Calculated properties

- PdNa2P2O7 (No. 44): G0W0 from r2SCAN, before the exciton calculated G0W0 band gap without excitonic effects 4.68 eV
- GaYS2 (No. 160): G0W0 from r2SCAN, before the exciton calculated G0W0 band gap without excitonic effects 2.20 eV
- ZnC2PH6Cl (No. 36): G0W0 from r2SCAN, before the exciton calculated G0W0 band gap without excitonic effects 4.90 eV